HSE06+D3 run on (PH3F)(BF4) (R3) finished: unit cell volume (hexagonal axes) = 339.0 Å³, number of formula units Z = 3
PBE+D3(BJ) run on LiCuF2 (P4/mmm) finished: cell volume V = 42.12 Å³, number of atoms in the cell = 4
PET-OMat-S (machine-learned potential) run on TiNbSnC (P-3m1) finished: unit cell volume = 124.8 Å³, number of atoms in the cell = 8
PET-OMAD-S (machine-learned potential) run on ScBN2 (R3) finished: unit cell volume (hexagonal axes) = 417.3 Å³, number of formula units Z = 9, volume per atom = 11.59 Å³
DFT-r2SCAN run on SrCoF6 (R-3m) finished: cell volume V (hexagonal axes, 24 atoms) = 302.4 Å³, volume per atom = 12.60 Å³
MS-B86bl run on Zr4AuInN2 (P-6m2) finished: unit cell volume = 135.7 Å³, number of formula units Z = 1
PET-OMat-S (machine-learned potential) run on Al3SnCu2 (Fmm2) finished: unit cell volume (24 atoms) = 394.0 Å³
PET-OMat-S (machine-learned potential) run on W2IrRh (I4/mmm) finished: volume of the unit cell = 120.4 Å³, number of formula units Z = 2
PET-OMat-S+D3(BJ) (machine-learned potential) run on Al5Sb3Te3 (Pmm2) finished: volume of the unit cell (11 atoms) = 332.5 Å³
rev-vdW-DF2 run on Pd4TeSe3 (R3m) finished: volume of the unit cell (hexagonal axes) = 500.9 Å³, number of atoms in the cell = 24
Hartree-Fock run on La2Mn2O3Te2 (I4/mmm) finished: unit-cell volume = 404.7 Å³, number of formula units Z = 2, volume per atom = 22.48 Å³
DFT-r2SCAN run on In3GaPAs3 (Pm) finished: volume of the unit cell = 420.5 Å³, number of formula units Z = 2
r2SCAN+rVV10 run on CdTe (Pm-3n) finished: cell volume (Z = 6) = 520.0 Å³
DFT-r2SCAN run on BaIrIn2 (Cmcm) finished: unit-cell volume (Z = 4) = 421.4 Å³, volume per atom = 26.34 Å³
rev-vdW-DF2 run on PbGeP2 (R3m) finished: volume of the unit cell (hexagonal axes, 12 atoms) = 333.0 Å³
DFT-PBEsol run on Sn3C4 (C2/m) finished: cell volume V = 405.7 Å³, number of atoms in the cell = 28, volume per atom = 14.49 Å³
DFT-r2SCAN run on Ni4Ga4SiGe (C2/m) finished: volume of the conventional unit cell = 266.8 Å³, number of atoms in the cell = 20
DFT-r2SCAN run on Ca3Ag3SiP2 (P-62m) finished: cell volume (Z = 1) = 180.2 Å³, volume per atom = 20.02 Å³
DFT-r2SCAN run on Ti8C7N (Fm-3m) finished: volume of the conventional unit cell (64 atoms) = 642.6 Å³
DFT-r2SCAN run on Ti5Ta2Si2N10 (P-3m1) finished: volume of the unit cell (Z = 1) = 191.0 Å³
PET-OMAD-S (machine-learned potential) run on Pb3C2Ge (I-4m2) finished: volume of the conventional unit cell = 267.1 Å³, number of formula units Z = 2
DFT-HSE06 run on TiNb2Ge (Cmcm) finished: cell volume = 264.4 Å³, number of formula units Z = 4, volume per atom = 16.53 Å³
r2SCAN+D4 run on ScBr (R-3m) finished: unit cell volume (hexagonal axes) = 312.7 Å³, number of formula units Z = 6
r2SCAN+U run on MnFeF5 (C2/c) finished: volume of the unit cell = 368.5 Å³, number of formula units Z = 4